We ran GW (G₀W₀@r²SCAN) on Ca2LuNbO6 (P21/c) and found that its Z_CBM is 0.80.